Calculated properties

r2SCAN+rVV10 predicts that SiNF (No. 31) (at 300 K) has a lattice thermal conductivity along the a axis of 50 W/m-K, a lattice thermal conductivity along [010] of 5.1 W/m-K and a lattice thermal conductivity along [001] of 38 W/m-K. r2SCAN+U predicts that Sc2VMoO6 (R3) (at 300 K) has a lattice thermal conductivity along the a axis of 14 W/m-K, a lattice thermal conductivity along [010] of 14 W/m-K and a lattice thermal conductivity along [001] of 14 W/m-K. r²SCAN gives Li3VO4 (Pnma) (at 300 K) a κL of 12 W/m-K, a lattice thermal conductivity without isotope scattering of 12 W/m-K, a lattice thermal conductivity at a grain size of 100 nm of 7.4 W/m-K, a lattice component of thermal diffusivity of 4.5 mm²/s, a ρc_v of 2.73 MJ/(m³ K) and a specific-heat-weighted anharmonic phonon linewidth in percent of frequency of 1.5. r²SCAN predicts that γ-AlH₃ (at 300 K) has a lattice thermal conductivity along the a axis of 8.4 W/m-K, a lattice thermal conductivity along [010] of 12 W/m-K and a lattice thermal conductivity along [001] of 24 W/m-K.